Computed values

Cs3KNa2As2 [No. 156]
functional: r2SCAN+rVV10
conventional cell volume: 299.4 Å³
number of formula units Z: 1
volume per atom: 37.43 Å³

CaAcZn2 [No. 225]
functional: DFT (PBEsol)
conventional cell volume (16 atoms): 419.8 Å³

Ag2HgGeTe3Se [No. 8]
functional: r2SCAN+rVV10
conventional cell volume (Z = 2): 478.6 Å³

ZrGeO4 [P-4m2]
functional: DFT (r2SCAN)
conventional cell volume (Z = 1): 64.00 Å³

Mg3Ga2Se6 [R3]
functional: hybrid DFT (HSE06)
conventional cell volume (hexagonal axes): 881.4 Å³
number of formula units Z: 3

ordered TbTe0.25S0.75 [No. 194]
functional: r2SCAN+rVV10
conventional cell volume: 365.1 Å³
number of atoms in the cell: 16
volume per atom: 22.82 Å³

Ga6AlP2As5 [Cm]
functional: DFT (PBE)
conventional cell volume: 640.3 Å³
number of formula units Z: 2

CdSnO2 [No. 99]
functional: DFT (LDA)
conventional cell volume: 64.89 Å³
number of formula units Z: 1

Cs2TlVSe4 [No. 121]
functional: DFT (PBEsol)
conventional cell volume: 543.6 Å³
number of atoms in the cell: 16

Eu3V2O7 [No. 139]
functional: DFT (r2SCAN)
conventional cell volume: 293.3 Å³
number of atoms in the cell: 24

NbSi2C3 [No. 156]
functional: optB88-vdW
conventional cell volume (6 atoms): 71.16 Å³
volume per atom: 11.86 Å³

In2AlAs3 [Cmc21]
functional: hybrid DFT (HSE06)
conventional cell volume: 634.8 Å³
number of formula units Z: 4

OsGa2 [No. 70]
functional: PET-MAD-S 1.6 (machine-learned potential)
conventional cell volume: 337.7 Å³
number of formula units Z: 8

pyrochlore Y2Mn2O7
functional: r2SCAN+U
conventional cell volume: 974.2 Å³
number of atoms in the cell: 88
volume per atom: 11.07 Å³

Y2Sc2InN5 [I4mm]
functional: DFT (PBEsol)
conventional cell volume: 255.8 Å³
number of atoms in the cell: 20

HgPbTe2 [No. 186]
functional: WC
conventional cell volume: 317.5 Å³
number of formula units Z: 2

Ba2YInTe5 [No. 36]
functional: DFT (PBE)
conventional cell volume: 1344 Å³
number of atoms in the cell: 36
volume per atom: 37.32 Å³

Pd3Cu2 [R-3m]
functional: TM
conventional cell volume (hexagonal axes, Z = 3): 202.2 Å³

Ca3SiS [Imma]
functional: DFT (PBEsol)
conventional cell volume (20 atoms): 550.0 Å³

Pb2GeF6 [No. 157]
functional: DFT (r2SCAN)
conventional cell volume (Z = 1): 144.4 Å³

BaCd [No. 221]
functional: DFT (r2SCAN)
conventional cell volume: 75.71 Å³
number of formula units Z: 1

VMoN [No. 109]
functional: optB88-vdW
conventional cell volume (12 atoms): 135.2 Å³

Lu5ScSe4S4 [No. 1]
functional: MACE-MPA-0 (machine-learned potential)
conventional cell volume: 332.0 Å³
number of atoms in the cell: 14

BaSiF6 [No. 225]
functional: r2SCAN+D4
conventional cell volume: 624.5 Å³
number of formula units Z: 4

RaSr3 [No. 221]
functional: DFT (r2SCAN)
conventional cell volume: 243.6 Å³
number of formula units Z: 1
volume per atom: 60.91 Å³

CsTeO3 [No. 225]
functional: DFT (r2SCAN)
conventional cell volume: 600.0 Å³
number of atoms in the cell: 40
volume per atom: 15.00 Å³

GeSi3C [No. 160]
functional: rev-vdW-DF2
conventional cell volume (hexagonal axes, Z = 6): 510.7 Å³

SrO [No. 194]
functional: optB86b-vdW
conventional cell volume: 67.32 Å³
number of formula units Z: 2

Au2Sn [P63/mmc]
functional: DFT (PBEsol)
conventional cell volume (6 atoms): 118.3 Å³

InGa2Al2P5 [No. 8]
functional: DFT (r2SCAN)
conventional cell volume: 427.3 Å³
number of formula units Z: 2

Mg2ZnCo2O5 [No. 44]
functional: HISS
conventional cell volume: 236.3 Å³
number of atoms in the cell: 20

β-SiC
functional: PBE+D3(BJ)
conventional cell volume (Z = 4): 82.00 Å³